orthorhombic VMoWReSe8 (Pmm2) / HSE06+D3(BJ) / cell volume V (12 atoms): 218.9 Å³
triclinic Ca2CuIrO6 (P-1) / r²SCAN+U / unit cell volume (20 atoms): 231.0 Å³
cubic Ta2WNb (F-43m) / TM / cell volume V (16 atoms): 276.0 Å³ / volume per atom: 17.25 Å³
Mg2Cu6P5 (I4/mmm) / r2SCAN meta-GGA / unit cell volume: 372.1 Å³ / number of atoms in the cell: 26
tetragonal AgGdS2 (I41md) / r²SCAN+rVV10 / unit cell volume (16 atoms): 352.8 Å³
Cr3Pt7 (C2/m) / r2SCAN meta-GGA / volume of the conventional unit cell: 295.9 Å³ / number of atoms in the cell: 20
tetragonal Ta2HfC3 (I4/mmm) / PET-OMat-S (machine-learned potential) / volume of the unit cell (12 atoms): 139.3 Å³
orthorhombic MgPb2SSe2 (Cmc21) / rSCAN / unit cell volume (Z = 4): 655.2 Å³